DFT results

Formula; Space group; Case; Theory; Result
monoclinic Sr2InRuO6; P21/c, #14; -; r2SCAN; "electron occupation of the 2p subshell per oxygen atom 5.0; DOS-weighted average of E − E_VBM over occupied O 2p states -2.58 eV"
orthorhombic InGa2N3; Cmc21, #36; C(N) defect, site 4a at 0 0.19 0.59; r2SCAN with HSE06 band edges; "unpaired electron count at charge 0 1; unpaired electron count at charge -1 0.00"